* CoPdO3 (space group R-3): r²SCAN+U total spin moment 0.00 μB/formula unit
* TiGeO4 (space group P2/c): HSE06 total spin moment 0.00 μB/formula unit
* Rh3B2 (space group P63/mmc): r²SCAN total spin moment 0.00 μB/formula unit
* Li8Fe3N6 (space group Cc): r²SCAN total spin moment 1.00 μB/formula unit
* VW2Se4Te2 (space group P3m1): r²SCAN+rVV10 total spin moment 1.00 μB/formula unit
* LiNiP2O7 (space group C2): r²SCAN+rVV10 (remark: another spin order may be lower) total spin moment 1.00 μB/formula unit
* Gd2SeI2 (space group R-3m): r²SCAN+rVV10 total spin moment 0.00 μB/formula unit
* Y3HgSe2 (space group P-3m1): r²SCAN+rVV10 total spin moment 0.00 μB/formula unit
* TaPd2Ni (space group P4/mmm): HSE12s (remark: another spin order may be lower) total spin moment 1.07 μB/formula unit
* Co8Sn (space group I4/mmm): LDA total spin moment 12.34 μB/formula unit
* Ba2Al2ZrO7 (space group C2/c): r²SCAN total spin moment 0.00 μB/formula unit
* Rb2KPuBr6 (space group P21/c): r²SCAN+U total spin moment 5.0 μB/formula unit
* CsCl-type LiMg: r²SCAN total spin moment 0.00 μB/formula unit
* CuTe2I (space group P21/c): r²SCAN+D4 total spin moment 0.00 μB/formula unit
* K2MnF5 (space group P4/mmm): optB88-vdW+U+SOC (remark: not the ground state) total spin moment 4.00 μB/formula unit
* MoRe3B4 (space group P3m1): r²SCAN total spin moment 0.00 μB/formula unit
* MgDy2S3 (space group P-3m1): PBEsol+U (remark: another spin order may be lower) total spin moment 10.04 μB/formula unit
* MnFe2Co3 (space group P4/mmm): revTPSS total spin moment 13.77 μB/formula unit
* KMoBr6 (space group R-3m): HSEsol (remark: another spin order may be lower) total spin moment 1.00 μB/formula unit
* Ti2PdFeZn2In2 (space group P-4m2): r²SCAN+rVV10 (remark: doubtful; another spin order may be lower) total spin moment 1.08 μB/formula unit
* Ba2CaCuNi2F14 (space group C2/c): r²SCAN+U total spin moment 0.00 μB/formula unit
* Fe3Sn4 (space group C2/m): GGA-PBEsol total spin moment 0.00 μB/formula unit
* ThV53 (space group Pm-3m): GGA-PBEsol total spin moment 0.00 μB/formula unit
* YReCo4 (space group F-43m): GGA-PBEsol (remark: doubtful: two programs disagree under PBEsol; another spin order may be lower) total spin moment 5.79 μB/formula unit